Simulation summary

We ran r2SCAN meta-GGA on Bi$_6$Ti$_3$WO$_{18}$ in P1 and found that its mean Bi Bader volume is 17.8 Å^3, its mean Ti Bader volume is 7.2 Å^3, its mean W Bader volume is 8.7 Å^3 and its mean O Bader volume is 12.8 Å^3.
We ran r2SCAN meta-GGA on DyPtGa in Pnma and found that its mean Dy Bader volume is 16.0 Å^3, its mean Pt Bader volume is 26.1 Å^3 and its mean Ga Bader volume is 15.7 Å^3.
When BaMg$_2$Sn$_4$ in Immm is calculated with r2SCAN meta-GGA, the mean Ba Bader volume is 30.2 Å^3, the mean Mg Bader volume is 8.4 Å^3 and the mean Sn Bader volume is 40.9 Å^3.
We ran r2SCAN meta-GGA on MnRu$_2$Zn in P4/mmm and found that its mean Mn Bader volume is 9.7 Å^3, its mean Ru Bader volume is 16.2 Å^3 and its mean Zn Bader volume is 10.9 Å^3.
When MnIr$_4$CuGa$_2$ in P4/mmm is calculated with r2SCAN meta-GGA, the mean Mn Bader volume is 9.0 Å^3, the mean Ir Bader volume is 17.5 Å^3, the mean Cu Bader volume is 9.6 Å^3 and the mean Ga Bader volume is 9.8 Å^3.
We ran r2SCAN meta-GGA on ScNi$_2$P$_2$ in I4/mmm and found that its mean Sc Bader volume is 10.5 Å^3, its mean Ni Bader volume is 11.2 Å^3 and its mean P Bader volume is 15.8 Å^3.
We ran r2SCAN meta-GGA on SrCa6Sn3N2 in Cmmm and found that its mean Sr Bader volume is 19.1 Å^3, its mean Ca Bader volume is 15.1 Å^3, its mean Sn Bader volume is 48.6 Å^3 and its mean N Bader volume is 20.8 Å^3.
When CrRh$_2$Ir in Amm2 is calculated with r2SCAN meta-GGA, the mean Cr Bader volume is 9.2 Å^3, the mean Rh Bader volume is 14.4 Å^3 and the mean Ir Bader volume is 16.3 Å^3.
We ran r2SCAN meta-GGA on DyNiGe$_2$ in Cmcm and found that its mean Dy Bader volume is 16.7 Å^3, its mean Ni Bader volume is 14.2 Å^3 and its mean Ge Bader volume is 19.5 Å^3.
We ran r2SCAN meta-GGA on Pd$_2$Au$_3$Bi$_2$ in P$\bar{1}$ and found that its mean Pd Bader volume is 17.7 Å^3, its mean Au Bader volume is 21.0 Å^3 and its mean Bi Bader volume is 22.4 Å^3.
We ran r2SCAN+U on Ba$_4$ZrV$_3$O$_{12}$ in C2 and found that its mean Ba Bader volume is 22.2 Å^3, its mean Zr Bader volume is 10.0 Å^3, its mean V Bader volume is 6.8 Å^3 and its mean O Bader volume is 13.0 Å^3.
When NaLiSc2F8 in Cmmm is calculated with r2SCAN meta-GGA, the mean Na Bader volume is 7.6 Å^3, the mean Li Bader volume is 3.2 Å^3, the mean Sc Bader volume is 8.3 Å^3 and the mean F Bader volume is 15.5 Å^3.